Formula & Symmetry & Functional & Result \\
\hline
Sn3Sb2Te2 & R-3m & vdW-DF3-opt2 & unit cell volume (hexagonal axes) 632.3 Å³; number of atoms in the cell 21 \\
BeSiN2 & Pmc21 & DFT (PBE) & unit cell volume 67.60 Å³; number of formula units Z 2; volume per atom 8.450 Å³ \\
molybdenum tantalum carbide MoTaC2 & P3m1 & MS1 & cell volume (8 atoms) 100.2 Å³ \\
TmPt3 & Pm-3m & revPBE & volume of the conventional unit cell 69.44 Å³; number of atoms in the cell 4 \\
In32GeP31 & P-43m & r²SCAN+rVV10 & unit-cell volume 1637 Å³; number of formula units Z 1 \\
lithium silver tantalum oxide LiAgTa2O6 & R3 & HSE06 hybrid DFT & unit cell volume (hexagonal axes) 347.5 Å³; number of formula units Z 3; volume per atom 11.58 Å³ \\
CsRbAg6Te2S2 & Cm & HISS+SOC & unit-cell volume 856.6 Å³; number of formula units Z 2 \\
Ta-Nb-Re compound Ta3NbRe2 & P4/mmm & SevenNet-0 (machine-learned potential) & volume of the unit cell 102.9 Å³; number of formula units Z 1 \\
lithium oxide LiO & C2/m & PBEsol+D3 & conventional cell volume 71.06 Å³; number of atoms in the cell 8 \\
Mn-Cu-Al compound Mn2Cu3Al & R-3m & r2SCAN meta-GGA & volume of the unit cell (hexagonal axes, 18 atoms) 239.0 Å³; volume per atom 13.28 Å³ \\
potassium manganese sulfide KMnS2 & I-4m2 & r2SCAN meta-GGA & unit cell volume 185.4 Å³; number of formula units Z 2 \\
Al2MnCu & P4/mmm & DFT (PBEsol) & unit-cell volume 50.95 Å³; number of atoms in the cell 4; volume per atom 12.74 Å³ \\